{"formula": "SnRhMgLi", "sg": "F-43m, #216", "xc": "PBEsol", "DOS within ~0.2 eV of E_F [states/eV per atom]": 0.411, "average v_F [10⁵ m/s]": 7.781, "Voigt–Reuss–Hill shear modulus [GPa]": 47.64, "modulus of elasticity (Hill average) [GPa]": 123.0, "elastic stiffness coefficient c11 [GPa]": 129.8, "elastic stiffness coefficient c12 [GPa]": 82.08}
{"formula": "NiSr7Ge", "sg": "P-6m2, #187", "case": "wavelength: 633, thickness: 10", "xc": "PBEsol", "smallest principal plasma frequency ħω_p [eV]": 2.14, "E_p,mid/E_p,max of the three principal plasma energies": 0.96, "optical reflectivity at a wavelength of 633 nm [%]": 66, "LSPR quality factor −ε′/ε″ (λ = 633 nm)": 1.05, "L* colour parameter": 83, "a* (redness/greenness)": -2}
{"formula": "Th2Y2O7", "sg": "R-3m, #166", "xc": "HSE06", "calculated direct band gap [eV]": 5.98}
{"formula": "In6SbP3As2", "sg": "P3m1", "xc": "PET-OMAD-S+D3(BJ) (machine-learned potential)", "E_form [eV per atom]": -0.09}